crystal; space group; functional; result
La2NiMnO6; P21/c; r2SCAN+U; "n-type DOS effective mass 1.1 m_0; CB effective density of states at 300 K 2.9e+19 cm^-3; energy of the next same-spin conduction band above the lowest conduction band 0.00 eV; energy distance to the bottom of the conduction band of opposite spin 1.04 eV; hole effective mass m_p* 1.0 m_0; valence-band density-of-states effective mass 1.5 m_0"
Na2PrErTe4; No. 10; r2SCAN+rVV10; "n-type DOS effective mass 0.91 m_0; CB effective density of states at 300 K 2.2e+19 cm^-3; gap to the next-higher conduction band 0.03 eV; hole effective mass m_p* 0.56 m_0; valence-band density-of-states effective mass 0.96 m_0; effective valence band density of states (300 K) 2.4e+19 cm^-3"
SbP5O14; Pnma; r2SCAN; "n-type DOS effective mass 3.4 m_0; CB effective density of states at 300 K 1.6e+20 cm^-3; gap to the next-higher conduction band 0.00 eV; hole effective mass m_p* 7.4 m_0; valence-band density-of-states effective mass 12 m_0; effective valence band density of states (300 K) 1.1e+21 cm^-3"
Cd(SO2)2(AsF6)2; No. 43; r2SCAN; "n-type DOS effective mass 12 m_0; CB effective density of states at 300 K 1e+21 cm^-3; gap to the next-higher conduction band 0.00 eV; hole effective mass m_p* 10 m_0; valence-band density-of-states effective mass 7.3 m_0; effective valence band density of states (300 K) 4.9e+20 cm^-3"
C16H22Br2N2; No. 2; r2SCAN+rVV10; "n-type DOS effective mass 9.4 m_0; CB effective density of states at 300 K 7.2e+20 cm^-3; gap to the next-higher conduction band 0.01 eV; hole effective mass m_p* 5.2 m_0; valence-band density-of-states effective mass 5.2 m_0; effective valence band density of states (300 K) 3e+20 cm^-3"
GdBi2AuO6; No. 10; r2SCAN; "n-type DOS effective mass 1.1 m_0; CB effective density of states at 300 K 2.8e+19 cm^-3; energy of the next same-spin conduction band above the lowest conduction band 0.99 eV; hole effective mass m_p* 1.0 m_0; valence-band density-of-states effective mass 1.1 m_0; effective valence band density of states (300 K) 2.9e+19 cm^-3"
FrEuW2O8; No. 15; r2SCAN+U; "n-type DOS effective mass 7.8 m_0; CB effective density of states at 300 K 5.5e+20 cm^-3; energy of the next same-spin conduction band above the lowest conduction band 0.01 eV; energy distance to the bottom of the conduction band of opposite spin 3.68 eV; hole effective mass m_p* 2.4 m_0; valence-band density-of-states effective mass 1.5 m_0"
K2Li2TiSe4; No. 121; r2SCAN+rVV10; "n-type DOS effective mass 2.8 m_0; CB effective density of states at 300 K 1.2e+20 cm^-3; gap to the next-higher conduction band 0.01 eV; hole effective mass m_p* 2.7 m_0; valence-band density-of-states effective mass 8.0 m_0; effective valence band density of states (300 K) 5.7e+20 cm^-3"
Na2Fe3F8; C2/m; r2SCAN+U; "n-type DOS effective mass 0.36 m_0; CB effective density of states at 300 K 5.3e+18 cm^-3; energy of the next same-spin conduction band above the lowest conduction band 4.72 eV; energy distance to the bottom of the conduction band of opposite spin 0.35 eV; valence-band density-of-states effective mass 22 m_0; effective valence band density of states (300 K) 2.6e+21 cm^-3"
AuSb(PO4)2; No. 12; r2SCAN; "n-type DOS effective mass 0.79 m_0; CB effective density of states at 300 K 1.8e+19 cm^-3; gap to the next-higher conduction band 2.81 eV; hole effective mass m_p* 11 m_0; valence-band density-of-states effective mass 17 m_0; effective valence band density of states (300 K) 1.7e+21 cm^-3"
lammerite (copper arsenate); No. 14; r2SCAN; "n-type DOS effective mass 14 m_0; CB effective density of states at 300 K 1.3e+21 cm^-3; energy of the next same-spin conduction band above the lowest conduction band 0.08 eV; hole effective mass m_p* 6.8 m_0; valence-band density-of-states effective mass 6.0 m_0; effective valence band density of states (300 K) 3.7e+20 cm^-3"
TlHgI; No. 129; r2SCAN+rVV10; "n-type DOS effective mass 0.40 m_0; CB effective density of states at 300 K 6.3e+18 cm^-3; gap to the next-higher conduction band 0.00 eV; hole effective mass m_p* 0.33 m_0; valence-band density-of-states effective mass 0.96 m_0; effective valence band density of states (300 K) 2.4e+19 cm^-3"
HoBi2O4I; P4/mmm; r2SCAN; "n-type DOS effective mass 0.25 m_0; CB effective density of states at 300 K 3.2e+18 cm^-3; gap to the next-higher conduction band 1.73 eV; hole effective mass m_p* 0.75 m_0; valence-band density-of-states effective mass 3.3 m_0; effective valence band density of states (300 K) 1.5e+20 cm^-3"
KPbPS4; No. 62; r2SCAN+rVV10; "n-type DOS effective mass 1.9 m_0; CB effective density of states at 300 K 6.5e+19 cm^-3; gap to the next-higher conduction band 0.00 eV; hole effective mass m_p* 3.5 m_0; valence-band density-of-states effective mass 8.9 m_0; effective valence band density of states (300 K) 6.7e+20 cm^-3"
Y2MgMnO6; No. 14; r2SCAN+U; "n-type DOS effective mass 3.2 m_0; CB effective density of states at 300 K 1.4e+20 cm^-3; energy of the next same-spin conduction band above the lowest conduction band 0.00 eV; energy distance to the bottom of the conduction band of opposite spin 0.68 eV; hole effective mass m_p* 4.2 m_0; valence-band density-of-states effective mass 6.8 m_0"
HoP5; P21/m; r2SCAN; "n-type DOS effective mass 0.72 m_0; CB effective density of states at 300 K 1.5e+19 cm^-3; gap to the next-higher conduction band 0.74 eV; hole effective mass m_p* 0.74 m_0; valence-band density-of-states effective mass 0.75 m_0; effective valence band density of states (300 K) 1.6e+19 cm^-3"